Computed values

ramsdellite titanium(IV) oxide, uniaxial strain ∥ [010]: +1.5%; HSE06 hybrid DFT; longest Ti bond length in the first coordination shell 2.047 Å; mean transverse normal strain -0.324 %